DFT results

C15 LaNi2 was studied in r2SCAN+rVV10, where its mean density of states in a window of roughly ±0.2 eV centred on E_F equals 0.562 states/eV per atom.
Ti2WB6 in R-3m was studied in DFT-PBEsol, where its mean density of states in a window of roughly ±0.2 eV centred on E_F equals 0.255 states/eV per atom, its Voigt–Reuss–Hill shear modulus equals 251.5 GPa, its isotropic Young's modulus in the Voigt–Reuss–Hill (VRH) scheme equals 588.1 GPa, its elastic stiffness constant C11 equals 673.9 GPa, its elastic stiffness constant C12 equals 107.9 GPa and its elastic stiffness constant C13 equals 156.9 GPa.
Within PBEsol+D3(BJ)+U, EuZn2GaSi in I4mm is found to have a mean density of states in a window of roughly ±0.2 eV centred on E_F of 0.233 states/eV per atom, a spin polarization around the Fermi energy of 3.91 % and a maximum site-projected spin moment of 6.699 μ_B.
Within optB88-vdW, the (11-20) surface plane of rhombohedral BaPdInGa intermetallic in R3m (4.5 Å thick film) (remark: doubtful) is found to have a mean density of states in a window of roughly ±0.2 eV centred on E_F of 0.477 states/eV per atom.
The (110) surface plane of tetragonal Hf3RuPd2 intermetallic in P4/mmm (9.0 Å thick film) was studied in DFT-PBEsol, where its mean density of states in a window of roughly ±0.2 eV centred on E_F equals 0.726 states/eV per atom.
Within r2SCAN+SOC, trigonal In2AgAu3Sn3 intermetallic in P3m1 (sheared by +2.25% between the [11-20] and [0001] axes) (remark: doubtful) is found to have a mean density of states in a window of roughly ±0.2 eV centred on E_F of 0.292 states/eV per atom.
The (101) surface plane of tetragonal Au2In intermetallic in I4/mcm (13.6 Å thick film) was studied in HSE12s (remark: doubtful), where its mean density of states in a window of roughly ±0.2 eV centred on E_F equals 0.279 states/eV per atom.
Within DFT-r2SCAN, rhombohedral tin lead silicide (Sn2PbSi) in R3m is found to have a mean density of states in a window of roughly ±0.2 eV centred on E_F of 0.138 states/eV per atom.
rhombohedral BaPtZnIn intermetallic in R3m (+1.5% [0001] uniaxial strain) was studied in r2SCAN+SOC, where its mean density of states in a window of roughly ±0.2 eV centred on E_F equals 0.412 states/eV per atom, its Fermi-surface average of v_F equals 5.225 10⁵ m/s, its E(ε) − E(0) equals 1.003 meV atom⁻¹ and its applied uniaxial stress (σ > 0 for tension) equals 0.863 GPa.
Within DFT-r2SCAN, cubic TiCu2Al intermetallic in Fm-3m is found to have a mean density of states in a window of roughly ±0.2 eV centred on E_F of 0.397 states/eV per atom and a Fermi-surface average of v_F of 5.333 10⁵ m/s.
Within WC, TiRuRhTl in F-43m is found to have a mean density of states in a window of roughly ±0.2 eV centred on E_F of 0.198 states/eV per atom and a Fermi-surface average of v_F of 3.364 10⁵ m/s.
tetragonal W5Nb intermetallic in P4/mmm was studied in DFT-r2SCAN, where its mean density of states in a window of roughly ±0.2 eV centred on E_F equals 0.393 states/eV per atom.
The (110) surface plane of tetragonal Ti4IrRh intermetallic in P4/mmm (8.6 Å thick film) was studied in r2SCAN+SOC, where its mean density of states in a window of roughly ±0.2 eV centred on E_F equals 0.932 states/eV per atom.
Within vdW-DF, cubic strontium gallium oxide (Sr6Ga2O) in Fm-3m is found to have a mean density of states in a window of roughly ±0.2 eV centred on E_F of 1.264 states/eV per atom.
hexagonal zirconium nitride (ZrN) in P-62m (in the unit cell of ZrO) was studied in DFT (LDA), where its mean density of states in a window of roughly ±0.2 eV centred on E_F equals 0.598 states/eV per atom.
MoB4 in P63/mmc was studied in DFT (LDA), where its mean density of states in a window of roughly ±0.2 eV centred on E_F equals 0.129 states/eV per atom.